First-principles data

* Cr2SnO5 [C2/c]: r²SCAN+U+rVV10 formation energy -2.16 eV/atom